Within SevenNet-0 (machine-learned potential), CoIrTi2CuAl5 (Pm) is found to have a volume of the conventional unit cell (Z = 1) of 142.6 Å³.
Nb2MoAl (#40) was studied in DFT-PBEsol, where its cell volume V (Z = 4) equals 260.2 Å³.
Ga2TeS (#187) was studied in PBE+D3(BJ), where its volume of the unit cell equals 205.4 Å³, its number of formula units Z equals 2 and its volume per atom equals 25.67 Å³.
Within DFT-HSE06, D0a TiCu3 is found to have a conventional cell volume of 103.2 Å³, a number of atoms in the cell of 8 and a volume per atom of 12.90 Å³.
Within r²SCAN+rVV10, Cs2TlMnICl5 (#123) is found to have a unit cell volume of 318.5 Å³, a number of formula units Z of 1 and a volume per atom of 31.85 Å³.
InP (indium phosphide) was studied in DFT (LDA), where its conventional cell volume (8 atoms) equals 199.2 Å³.
Within rVV10, NiRuAl2 (I-4m2) is found to have a cell volume V of 106.9 Å³ and a number of atoms in the cell of 8.
Within r²SCAN+rVV10, Mo3WS8 (Imm2) is found to have a volume of the unit cell of 433.8 Å³ and a number of formula units Z of 2.
CdSiN2 (#122) was studied in BLYP+D3(BJ), where its unit-cell volume equals 192.1 Å³ and its number of atoms in the cell equals 16.
Pt2Pd2CoNi3 (C2/m) was studied in PET-OMat-S (machine-learned potential), where its unit cell volume equals 212.1 Å³ and its number of atoms in the cell equals 16.
MnNiS2 (#227) was studied in DFT (LDA), where its cell volume (Z = 16) equals 838.4 Å³.
V11FeB8 (#10) was studied in DFT-r2SCAN, where its volume of the conventional unit cell equals 193.6 Å³ and its number of formula units Z equals 1.